Simulation summary

At the r²SCAN shifted to the HSE06 gap level, O7Pa2Pb2 in Cmmm, No. 65 shows an energy at which direct absorption first reaches 1 per micrometre of 4.02 eV, a theoretical absorption edge offset above Eg of 0.82 eV, an energy at which direct absorption first reaches 10 per micrometre of 4.46 eV, a direct-transition absorption coefficient α(589 nm) of 0.00 per μm and a theoretical maximum power conversion efficiency of a 0.5 μm thick solar cell from direct absorption of 0.1 %.
According to r²SCAN+rVV10 shifted to the HSE06 gap, Cl2I2Rb2Sr in I4/mmm, No. 139 has an energy at which direct absorption first reaches 1 per micrometre of 4.99 eV, a theoretical absorption edge offset above Eg of 0.04 eV, an energy at which direct absorption first reaches 10 per micrometre of 5.90 eV, a direct-transition absorption coefficient α(589 nm) of 0.00 per μm and a theoretical maximum power conversion efficiency of a 0.5 μm thick solar cell from direct absorption of 0.0 %.
At the r²SCAN shifted to the HSE06 gap level, GaKNa2O3 in Pnma, No. 62 shows an energy at which direct absorption first reaches 1 per micrometre of 4.36 eV, a theoretical absorption edge offset above Eg of 0.05 eV, an energy at which direct absorption first reaches 10 per micrometre of 5.08 eV, a direct-transition absorption coefficient α(589 nm) of 0.00 per μm and a theoretical maximum power conversion efficiency of a 0.5 μm thick solar cell from direct absorption of 0.0 %.
According to r²SCAN+rVV10 shifted to the HSE06 gap, KIn3Cl6 in P21/c has an energy at which direct absorption first reaches 1 per micrometre of 3.66 eV, a theoretical absorption edge offset above Eg of 0.12 eV, an energy at which direct absorption first reaches 10 per micrometre of 3.75 eV, a direct-transition absorption coefficient α(589 nm) of 0.00 per μm and a theoretical maximum power conversion efficiency of a 0.5 μm thick solar cell from direct absorption of 0.7 %.
At the r²SCAN+U shifted to the HSE06 gap level, FeKMgO8P2 in P2_1/c, No. 14 shows an energy at which direct absorption first reaches 1 per micrometre of 4.04 eV, a theoretical absorption edge offset above Eg of 0.00 eV, an energy at which direct absorption first reaches 10 per micrometre of 4.16 eV, a direct-transition absorption coefficient α(589 nm) of 0.00 per μm and a theoretical maximum power conversion efficiency of a 0.5 μm thick solar cell from direct absorption of 0.0 %.
According to r²SCAN+rVV10 shifted to the HSE06 gap, AlNaTe2 in I-42d, No. 122 has an energy at which direct absorption first reaches 1 per micrometre of 3.31 eV, a theoretical absorption edge offset above Eg of 0.22 eV, an energy at which direct absorption first reaches 10 per micrometre of 3.77 eV, a direct-transition absorption coefficient α(589 nm) of 0.00 per μm and a theoretical maximum power conversion efficiency of a 0.5 μm thick solar cell from direct absorption of 2.4 %.
According to r²SCAN+U+rVV10 shifted to the HSE06 gap, MgMnCl4 in R-3m has an energy at which direct absorption first reaches 1 per micrometre of 6.16 eV, a theoretical absorption edge offset above Eg of 1.58 eV, an energy at which direct absorption first reaches 10 per micrometre of 6.58 eV, a direct-transition absorption coefficient α(589 nm) of 0.00 per μm and a theoretical maximum power conversion efficiency of a 0.5 μm thick solar cell from direct absorption of 0.0 %.
At the r²SCAN+rVV10 shifted to the HSE06 gap level, SrHgAl2Br8 in R-3 shows an energy at which direct absorption first reaches 1 per micrometre of 4.08 eV, a theoretical absorption edge offset above Eg of 0.35 eV, an energy at which direct absorption first reaches 10 per micrometre of 5.25 eV, a direct-transition absorption coefficient α(589 nm) of 0.00 per μm and a theoretical maximum power conversion efficiency of a 0.5 μm thick solar cell from direct absorption of 0.0 %.
At the r²SCAN shifted to the HSE06 gap level, GdKO8Te2 in Cmcm, No. 63 shows an energy at which direct absorption first reaches 1 per micrometre of 4.15 eV, a theoretical absorption edge offset above Eg of 0.74 eV, an energy at which direct absorption first reaches 10 per micrometre of 4.86 eV, a direct-transition absorption coefficient α(589 nm) of 0.00 per μm and a theoretical maximum power conversion efficiency of a 0.5 μm thick solar cell from direct absorption of 0.0 %.
According to r²SCAN shifted to the HSE06 gap with spin–orbit coupling, Cl4Cu2KTl in I222, No. 23 has an energy at which direct absorption first reaches 1 per micrometre of 3.84 eV, a theoretical absorption edge offset above Eg of 0.44 eV, an energy at which direct absorption first reaches 10 per micrometre of 4.15 eV, a direct-transition absorption coefficient α(589 nm) of 0.00 per μm and a theoretical maximum power conversion efficiency of a 0.5 μm thick solar cell from direct absorption of 0.5 %.
According to r²SCAN+rVV10 shifted to the HSE06 gap, PbBiO2(NO3) in Cm has an energy at which direct absorption first reaches 1 per micrometre of 3.45 eV, a theoretical absorption edge offset above Eg of 0.22 eV, an energy at which direct absorption first reaches 10 per micrometre of 4.27 eV, a direct-transition absorption coefficient α(589 nm) of 0.00 per μm and a theoretical maximum power conversion efficiency of a 0.5 μm thick solar cell from direct absorption of 1.7 %.
According to r²SCAN shifted to the HSE06 gap with spin–orbit coupling, LaBi7Ti6O24 in P1 has an energy at which direct absorption first reaches 1 per micrometre of 4.13 eV, a theoretical absorption edge offset above Eg of 0.45 eV, an energy at which direct absorption first reaches 10 per micrometre of 4.42 eV, a direct-transition absorption coefficient α(589 nm) of 0.00 per μm and a theoretical maximum power conversion efficiency of a 0.5 μm thick solar cell from direct absorption of 0.0 %.